Simulation summary

1. La2CoRhN [P4/mmm, no. 123]: r²SCAN Vzz(La) -25.7 ×10²¹ V/m², electric field gradient asymmetry η at the lanthanum nucleus 0.14, modulus of the lanthanum nuclear quadrupole coupling e²Qq/h 128 MHz, maximum lanthanum nuclear quadrupole resonance (NQR) frequency 27.4 MHz, Vzz(Co) -11.4 ×10²¹ V/m², electric field gradient asymmetry η at the cobalt nucleus 0.00
2. Ca3Ga2O6 [I4/mmm, no. 139], holes: r2SCAN + SOC peak thermoelectric power factor per relaxation time at 300 K 5.9 ×10¹⁰ W/(m K² s), peak thermoelectric power factor per relaxation time at 600 K 17 ×10¹⁰ W/(m K² s), peak thermoelectric power factor per relaxation time at 900 K 36 ×10¹⁰ W/(m K² s)
3. Cu2SiSe3 [Cc, no. 9]: r2SCAN + SOC (remark: The undoped crystal's own electrons and holes change the coefficient by 10 μV/K or more up to 10¹⁸ per cm³ at 600 K and up to 10¹⁹ at 900 K, and the second set's often at heavier doping and lower temperature too. Those values, of which some even have their sign reversed, hang on the gap, and on giving electrons and holes the same relaxation time. r2SCAN usually makes a gap too narrow. HSE06 gives these bands a gap of 1.37 eV) σ/τ in the direction of maximum conductivity at zero doping and T = 600 K 0.011 ×10¹⁸ per Ω m s, σ/τ in the direction of maximum conductivity at zero doping and T = 900 K 0.18 ×10¹⁸ per Ω m s, undoped conductivity-to-relaxation-time ratio in the second most conductive principal direction at 600 K 0.0059 ×10¹⁸ per Ω m s, undoped conductivity-to-relaxation-time ratio in the second most conductive principal direction at 900 K 0.092 ×10¹⁸ per Ω m s, smallest eigenvalue of the σ/τ tensor at zero doping and 600 K 0.0058 ×10¹⁸ per Ω m s, smallest eigenvalue of the σ/τ tensor at zero doping and 900 K 0.086 ×10¹⁸ per Ω m s
4. fcc Pt (111)/cubic ZrO2 (111): r2SCAN+rVV10 smallest cross-interface atomic separation 2.15 Å, interface dipole Δ 0.548 eV
5. YbNi2F8 [C2, no. 5]: HSE largest magnitude of the magnetisation integrated over one Ni-centred atomic sphere 1.74 μ_B, largest magnitude of the magnetisation integrated over one Yb-centred atomic sphere 0.98 μ_B
6. LaZrF7 [P21, no. 4]: r2SCAN shifted to the HSE06 gap direct optical absorption onset E_onset at 1 μm⁻¹ 8.69 eV, calculated offset of the absorption onset above the band gap 0.09 eV, direct optical absorption onset E_onset at 10 μm⁻¹ 9.00 eV, α_direct at λ = 589 nm 0.00 per μm, theoretical maximum power conversion efficiency of a 0.5 μm thick solar cell from direct absorption 0.0 %
7. BiCdS2Br [C2/m, no. 12], O dopant on a Br site: HSE transition level (+/3+) above Ev 0.83 eV, transition level (+/3+) below Ec 1.75 eV, transition level (-/+) above Ev 1.11 eV, transition level (-/+) below Ec 1.47 eV
8. CaPb(CO3)2 [R-3, no. 148]: r²SCAN hull distance 10 meV/atom, cohesive energy (E_coh) 5.67 eV per atom, density 4.54 g cm⁻³, formation energy with SOC -1.918 eV per atom
9. MgSe2O5 [Pbcn]: r2SCAN shifted to the HSE06 gap refractive index along the a axis at 589 nm 1.93, nb(589 nm) 1.99, n (E ∥ c, λ = 589 nm) 1.91
10. Ga2SSe2 [Imm2, no. 44]: HSE a-axis lattice constant 3.847 Å, b-axis length 11.43 Å, c-axis lattice parameter 5.607 Å
11. InAlBP3 [Cm], -1.2% uniaxial strain along [010]: GGA-PBEsol V/N 18 Å3/atom
12. CaMnP2O7 (calcium manganese pyrophosphate) [P21/c, no. 14]: r2SCAN+U shifted to the HSE06 gap n(589 nm) nearly ⊥ ab 1.65, refractive index at 589 nm in a direction 5° from the a axis 1.67, nb(589 nm) 1.68
13. K2NaUBr8 [P2/m, no. 10]: r2SCAN+U shifted to the HSE06 gap refractive index at 589 nm in a direction 32° from the a axis 1.67, nb(589 nm) 1.85, refractive index n for 589 nm light polarised at 35° to the c axis 1.92
14. o-hafnium oxide [Pca21, no. 29], N dopant on an O site, Wyckoff site 4a, x = 0.13, y = 0.43, z = 0.36: HSE (remark: further charges may be stable) ZPL energy for electron capture by the 0 charge state 3.79 eV, reorganization energy for electron capture by the q = 0 defect 1.27 eV, average phonon energy for electron capture in charge state 0 51 meV, lower-bound estimate of the Huang–Rhys parameter S for electron trapping in charge state 0 24.6, classical CC-diagram barrier to nonradiative electron trapping by a defect of charge 0 1.26 eV, peak emission energy Eem for electron capture at charge 0 (if radiative) 2.53 eV
15. inverse spinel nickel aluminate [Imma, no. 74]: r2SCAN+U heat of formation -2.8 eV per atom; vs experiment: NiAl2O4 (cubic, Fd-3m): formation enthalpy = -2.871 eV/atom (298 K)
16. Cr3AlB4 [Pmmm], (010) surface, ending in Cr2B2 over CrAlB2: r²SCAN work function 4.9 eV
17. InAl5P6 [C222, no. 21]: r2SCAN+D3(BJ) (remark: doubtful) electron effective mass 0.34 mₑ
18. EuPdGe3 [I4mm]: GGA-PBEsol (remark: doubtful) electronic density of states near the Fermi level (within about 0.2 eV) 0.677 states/eV per atom, spin polarisation near the Fermi level 47.55 %
19. cubic ScF3 (110)/chalcopyrite MgGeAs2 (110): r2SCAN+rVV10 W_sep 1.05 J m-2, smallest cross-interface atomic separation 1.93 Å, interface dipole Δ 1.73 eV
20. tetragonal scheelite bismuth vanadate [I41/a, no. 88], missing O atom, at the defect's most favorable μ limit: r2SCAN with HSE06 band edges (remark: further charges may be stable) E_f(q = +2, EF = E_VBM) -3.76 eV, E_f(q = +1, EF = E_VBM) -1.27 eV
21. Ca2CuAu [P21/m]: r²SCAN shortest Cu–Au bond length 2.62 Å, shortest Ca–Cu bond length 3.06 Å
22. BaPdZnAs2 [I-4m2, no. 119]: DFT-LDA electronic density of states near the Fermi level (within about 0.2 eV) 0.514 states/eV per atom
23. VMn2PdP2 [Pmc21, no. 26]: r²SCAN bulk elastic modulus 105 GPa
24. BaCa2Zn2Sn2 [R-3m]: r²SCAN abs. cross section per particle volume (small sphere in water, 400–700 nm) 11 μm²/μm³, abs. cross section per particle volume (small sphere in water, 700–1350 nm) 3.0 μm²/μm³